Task: estimate the r2SCAN meta-GGA result for tetragonal La2RhGa4Sn2 in I4/mmm.
Answer: electrons per atom (filled shells, La 5d) 2.4, band centre from the Fermi level (filled shells, La 5d) -2.78 eV, electrons per atom (filled shells, La 4f) 0.2, band centre from the Fermi level (filled shells, La 4f) -1.47 eV, electrons per atom (filled shells, Rh 4d) 8.4 and band centre from the Fermi level (filled shells, Rh 4d) -2.78 eV